| formula | space group | functional | intrinsic Seebeck coefficient at room temperature [μV/K] | intrinsic Seebeck coefficient at 600 K [μV/K] | intrinsic Seebeck coefficient at 900 K [μV/K] |
|---|---|---|---|---|---|
| hexagonal CaZnSn | P6<sub>3</sub>/mmc | HSE06+SOC | -34 | -55 | -63 |